formula	symmetry	theory	result
SnIr2O6	Cmmm, orthorhombic	r2SCAN+rVV10	cell volume 397.4 Å³; number of formula units Z 4
Ce3Cu3Sb4	I-43d, cubic	r2SCAN+rVV10	unit cell volume 927.2 Å³; number of atoms in the cell 40
NbNi6Al	Fm-3m, cubic	r²SCAN	unit-cell volume 368.0 Å³; number of formula units Z 4
TaVN2	P-6, hexagonal	PBEsol	unit-cell volume (Z = 3) 123.6 Å³; volume per atom 10.30 Å³
CoIn	Pm-3m, cubic	r²SCAN	unit cell volume 30.03 Å³; number of formula units Z 1; volume per atom 15.02 Å³
tetragonal PtS	-	r2SCANh	unit cell volume (4 atoms) 74.28 Å³
K2Sb2STeSe2	P1, triclinic	r²SCAN	unit cell volume (8 atoms) 275.7 Å³
MoN2	P-6m2	PBEsol	cell volume V (3 atoms) 27.87 Å³; volume per atom 9.290 Å³
half-Heusler HfIrBi	F-43m	PET-OMAD-S (machine-learned potential)	volume of the conventional unit cell 260.1 Å³; number of formula units Z 4
LuScSb	P4/nmm, tetragonal	r2SCAN+rVV10	cell volume V (6 atoms) 145.5 Å³; volume per atom 24.25 Å³
alpha-quartz SiO2	P3221	PBE	unit-cell volume 120.9 Å³; number of formula units Z 3; volume per atom 13.43 Å³
Mg(ClO4)2·2H2O	C2/m	r2SCAN+D3	cell volume V 370.6 Å³; number of formula units Z 2; volume per atom 10.90 Å³
Ni3GeTe4	I-42m	r²SCAN	volume of the conventional unit cell (Z = 2) 389.5 Å³; volume per atom 24.35 Å³
LiHgP	F-43m, cubic	r2SCAN+D3(BJ)	volume of the conventional unit cell 223.3 Å³; number of formula units Z 4; volume per atom 18.61 Å³
Pb4CdS3Se2	R3m	PBEsol	unit-cell volume (hexagonal axes, Z = 3) 763.4 Å³
MgNi2Al	P4/mmm, tetragonal	vdW-DF-cx	cell volume V (4 atoms) 51.25 Å³
Ag2ZnSiO4	Pc, monoclinic	PBEsol	cell volume 204.2 Å³; number of formula units Z 2
LaZn	Pm-3m, cubic	PET-OMAD-S (machine-learned potential)	unit-cell volume 49.72 Å³; number of formula units Z 1
MoFe3	P63/mmc, hexagonal	CHGNet 0.3.0 (machine-learned potential)	cell volume V 94.08 Å³; number of atoms in the cell 8
NaAgTe	Pnma, orthorhombic	r²SCAN	volume of the unit cell (Z = 4) 302.6 Å³
SrPdGa3	I4mm, tetragonal	HSE06	unit cell volume 206.8 Å³; number of atoms in the cell 10
W4S3Se4Te	P3m1, trigonal	r2SCAN+D3(BJ)	unit cell volume 241.0 Å³; number of formula units Z 1
Ga5NAs4	R3m, rhombohedral	PBEsol	cell volume (hexagonal axes) 610.3 Å³; number of formula units Z 3; volume per atom 20.34 Å³
K2NiH4	I4/mmm, tetragonal	PBEsol	unit cell volume 234.6 Å³; number of atoms in the cell 14
CaInSeS	R3m, rhombohedral	r2SCAN+SOC	volume of the unit cell (hexagonal axes) 295.9 Å³; number of atoms in the cell 12; volume per atom 24.66 Å³
TiWGe	P-62m, hexagonal	PET-OMAD-S (machine-learned potential)	volume of the conventional unit cell (Z = 3) 138.7 Å³
HfTaGe	Ima2	HSE06	volume of the unit cell 214.4 Å³; number of formula units Z 4
LuMgAu2	Fm-3m, cubic	r²SCAN	volume of the conventional unit cell 313.8 Å³; number of atoms in the cell 16
RbZnAs	P63/mmc, hexagonal	r2SCANh	cell volume V 169.9 Å³; number of atoms in the cell 6; volume per atom 28.31 Å³
MgHfIrTl	F-43m, cubic	LDA	unit-cell volume 277.2 Å³; number of formula units Z 4
CdHg3ZnSe5	Imm2, orthorhombic	PBEsol	volume of the conventional unit cell 545.9 Å³; number of formula units Z 2
rock-salt YN	Fm-3m, cubic	r2SCANh	cell volume V (8 atoms) 117.0 Å³